* Ba6Te3SeS2 (space group C2/m, monoclinic), La at the Ba position, 4i position, fractional coordinates 0.24, 0, 0.73: HSE06 hybrid DFT transition level ε(+1/0) measured from the VBM 2.31 eV, transition level ε(+1/0) measured down from the CBM 0.04 eV
* Y3SBr7 (space group P3m1, trigonal): r2SCAN+rVV10 computed minimum direct band gap 3.60 eV
* Sc6Sn2N (space group P-3m1, trigonal): MACE-MPA-0 (machine-learned potential) bulk modulus B0 69 GPa
* V4O5 (space group I4/m, tetragonal): r2SCAN meta-GGA net magnetization 1.11 μ_B/atom
* B5Bi2As2Sb (space group R3m, rhombohedral), (0001)-plane biaxial strain: +1%: MACE-MPA-0 (machine-learned potential) average volume per atom 17.5 Å3/atom
* 9R-barium ruthenium trioxide(10-14) slab (space group R-3m, rhombohedral), Ru termination above 2 O, from the bulk band edges: r2SCAN meta-GGA CBM depth below vacuum 4.08 eV
* Au4Ga4Sn3 (space group Immm, orthorhombic): r2SCAN meta-GGA maximum ρλ over the transport axes 15.9 ×10⁻¹⁶ Ω m²
* C5H7N9 (space group Pc, monoclinic): r2SCAN+rVV10 bulk modulus B0 18 GPa